MACE-MPA-0 (machine-learned potential) predicts that LuCoBN in P4/nmm, no. 129 has a Voigt–Reuss–Hill shear modulus of 110.8 GPa, a modulus of elasticity (Hill average) of 283.6 GPa, a C<sub>11</sub> of 309.5 GPa, a C<sub>12</sub> of 147.7 GPa, a C<sub>13</sub> of 155.8 GPa and a C<sub>33</sub> of 410.1 GPa.